{"compound": "LaIn2Ge", "space_group": "P4/mmm", "method": "DFT (r2SCAN)", "real part ε1 of the complex permittivity for 633 nm light": -17, "absorptive part ε2 of the complex permittivity for 633 nm light": 22}
{"compound": "Cs4Li3MgBiTe3", "space_group": "C2/m", "method": "HSE06+D3", "mean atomic volume [Å³/atom]": 33.0}
{"compound": "Ba2Ag4Ga3Sn", "space_group": "P-4m2, no. 115", "method": "DFT (r2SCAN)", "n(Ba 5p) per atom summed over filled states": 6.0, "barium 5p band centre (filled states only, Fermi level at zero) [eV]": -13.67, "n(Ag 4d) per atom summed over filled states": 9.8, "silver 4d band centre (filled states only, Fermi level at zero) [eV]": -5.12, "n(Ga 4s) per atom summed over filled states": 1.5, "gallium 4s band centre (filled states only, Fermi level at zero) [eV]": -6.02}
{"compound": "delafossite PtCoO2(0001)/rhombohedral NaInS2(10-14) stack", "method": "r²SCAN+rVV10", "remark": "this method failed a lab check: work of separation", "work per unit area to separate the interface into two free surfaces [J/m^2]": 2.59}